Within DFT-r2SCAN, CsPt4Si4 (I4/m) is found to have a bulk elastic modulus of 105 GPa.
Co3MnO8 (No. 186) was studied in DFT-HSE06, where its largest unsigned sphere-projected magnetic moment among manganese sites equals 2.66 Bohr magnetons, its largest unsigned sphere-projected magnetic moment among cobalt sites equals 0.91 Bohr magnetons and its largest unsigned sphere-projected magnetic moment among oxygen sites equals 0.12 Bohr magnetons.
Fe5Ni4Si3 (Imm2) was studied in DFT-r2SCAN, where its E_f equals -0.31 eV atom⁻¹.
Within r2SCAN with HSE06 band edges, interstitial Mg in MgSeO4 (Pnma) (remark: further charges may be stable) is found to have a number of unpaired electrons per defect of charge +2 of 0.00, a number of unpaired electrons per defect of charge +1 of 1 and a number of unpaired electrons per defect of charge 0 of 0.00.
BaPd2Si2 (No. 63) was studied in DFT-r2SCAN, where its 5d-projected local density of states at the Fermi level per eV per barium atom equals 0.23, its 4d-projected local density of states at the Fermi level per eV per palladium atom equals 0.17 and its 3p-projected local density of states at the Fermi level per eV per silicon atom equals 0.30.
CaBi7Ti6O24 (No. 1) was studied in DFT-r2SCAN, where its bulk elastic modulus equals 88 GPa.
KBaAsO4 (No. 62) was studied in DFT-r2SCAN (remark: has imaginary modes), where its static εr equals 11.4.
CaP4 (No. 14) was studied in DFT-r2SCAN, where its energy above the hull (EAH) equals 12 meV atom⁻¹, its cohesive energy (E_coh) equals 3.72 eV atom⁻¹ and its density ρ equals 2.35 g/cm3.
Pnma SrTa2O6(001) on I-42d CuGaSe2(110) was studied in r2SCAN+rVV10, where its W_sep equals 0.511 J/m2, its minimum interfacial distance equals 1.93 Å and its interfacial dipole shift equals -0.747 eV.
A Cu vacancy in LaCuTeS (No. 14) was studied in r2SCAN with HSE06 band edges, where its acceptor ionization energy (0/-1) equals 0.01 eV and its E_CBM - E(0/-1) equals 1.05 eV.
NaEuIrH6 (F-43m) was studied in DFT-r2SCAN, where its E_VBM − E_VBM(opposite spin) equals 3.53 eV and its fully spin-polarised energy range at the bottom of the conduction band equals 0.12 eV.
CdYCu (P-62m) was studied in LAK, where its mean density of states in a window of roughly ±0.4 eV centred on EF equals 0.662 states/eV per atom.